Calculated properties

La2Co4GaAl in P-3m1 by r²SCAN -> formation energy -0.23 eV/atom
cubic iron tin telluride FeSn$_3$Te in Pm$\bar{3}$m by r2SCAN+rVV10 -> modulus of elasticity in shear 42.1 GPa, elastic modulus 107 GPa, ν 0.27, crystallographic density D$_x$ 7.38 g/cm3, bulk modulus under hydrostatic loading 79.2 GPa, universal anisotropy factor A$_U$ 0.03
trigonal BaTiTeO$_6$ in P$\bar{3}$1c, 600 K by r²SCAN -> phonon thermal conductivity 2.5 W m-1 K-1, monoisotopic lattice thermal conductivity 2.5 W m-1 K-1, phonon thermal conductivity for a grain size of 100 nm 2.2 W m-1 K-1, phononic thermal diffusivity 0.99 mm²/s, constant-volume heat capacity 2.52 MJ/(m³ K), heat-capacity-weighted anharmonic linewidth-to-frequency ratio in percent 3.8
C6H10INO2 in P-1 by r2SCAN+rVV10 -> hole effective mass at 6° from the normal to the ab plane 3.1 m_0, effective mass of holes at 5° to the b-axis 4.9 m_0, m$_h$* (5° from a*) 16 m_0
Co2MnSi in P4/mmm, neutral Si vacancy, Si-rich by r²SCAN (remark: ends as Co on Si's site beside a vacancy of Co) -> E$_{form}$ 3.17 eV
tetragonal Mg$_2$CuAl intermetallic in P4mm by r²SCAN -> N_3d(E$_F$) of Cu in states/(eV·Cu atom) 0.063, N_3p(E$_F$) of Al in states/(eV·Al atom) 0.30
tetragonal ordered Ga$_{0.75}$Al$_{0.25}$P in I$\bar{4}$2m, P-on-Ga antisite, Wyckoff site 2a, x = 0, y = 0, z = 0 by r2SCAN with HSE06 band edges -> (2+/1+) thermodynamic transition level above the valence band edge 1.02 eV, (2+/1+) thermodynamic transition level below the conduction band edge 1.27 eV, (1+/0) thermodynamic transition level above the valence band edge 1.34 eV, (1+/0) thermodynamic transition level below the conduction band edge 0.94 eV, (0/1−) thermodynamic transition level above the valence band edge 2.00 eV, (0/1−) thermodynamic transition level below the conduction band edge 0.29 eV
Zn2In2Bi in P4/mbm by r²SCAN -> plasma energy 6.83 eV, √⟨v_F²⟩ 10.9 ×10⁵ m/s, resistivity–mean free path product (ρλ) 11.9 ×10⁻¹⁶ Ω m², lowest free-carrier plasma energy 6.69 eV, max. plasma freq. 6.90 eV, figure of merit ρλ along the optimal transport axis 11.7 ×10⁻¹⁶ Ω m²
monoclinic Ti$_4$CoAl$_3$ intermetallic in Cm by PET-OMat-S (machine-learned potential) -> wavenumber of the lowest-lying optical phonon at the Brillouin zone centre (negative if imaginary) 92.39 cm-1
orthorhombic Cu$_2$ZnSiSe$_4$ (copper zinc silicon selenide) in Pmn2$_1$ by r²SCAN -> max. phonon frequency 429 cm-1, highest zone-centre LO frequency 426 cm-1, first moment of the normalized phonon density of states 173 cm-1, Debye temperature Θ$_D$ based on the mean phonon frequency ⟨ω⟩ 332 K, widest gap in the phonon density of states 150 cm-1, zero-point energy correction 32.2 meV atom⁻¹
triclinic Sr$_2$RuC$_{18}$H$_{18}$Br$_2$Cl$_4$ in P$\bar{1}$ by r2SCAN+rVV10 -> formation energy -0.46 eV/atom
cubic Ag$_3$PO$_4$ (silver orthophosphate) in P$\bar{4}$3n, electrons in the conduction band by HSE06 + SOC -> thermoelectric power at 300 K and a carrier density of 1e+18 cm⁻³ -382 μV K⁻¹, thermoelectric power at 300 K and a carrier density of 1e+19 cm⁻³ -193 μV K⁻¹, thermoelectric power at 300 K and a carrier density of 1e+20 cm⁻³ -59 μV K⁻¹
monoclinic Y$_8$CoIr$_2$ intermetallic in C2/m by r²SCAN (remark: metallic, and in good metals electrons carry most of the heat) -> K/μ 2.61, v$_l$ 3.74 km/s, speed of sound (transverse waves) 1.89 km/s, mean acoustic wave velocity 2.11 km/s, Debye temperature (Θ$_D$) 206 K, theoretical minimum κ$_L$ 0.45 W m-1 K-1
Ba3Al10TiO20 in C2/m by r²SCAN -> optical dielectric constant 3.15, ionic dielectric constant ε$_{ion}$ 8.34, index of refraction 1.78, birefringence 0.055, R (below E$_g$) 0.078, α$_{el}$ 42.0 Å³ per formula unit
monoclinic yttrium rhodium germanide Y$_3$RhGe$_3$ in C2/m by r²SCAN -> average QTAIM atomic volume of Y 16.5 Å³, average QTAIM atomic volume of Rh 21.7 Å³, average QTAIM atomic volume of Ge 25.8 Å³
ordered Rb0.25K0.5Na0.25Br in P2/m, +3% biaxial strain in the (001) plane, other dimensions held by r²SCAN -> average nearest-neighbor distance 3.281 Å, minimum distance from Br to its nearest neighbors 3.206 Å, maximum first-shell bond length around bromine 3.477 Å